Computed values

Hf₂RhCu₃ [No. 99] by r²SCAN => bulk elastic modulus 160 GPa
Be₄HfN₄ [No. 87] by r2SCAN, averaged at 300 K, over all directions => mean hole effective mass m_h* 0.99 m_e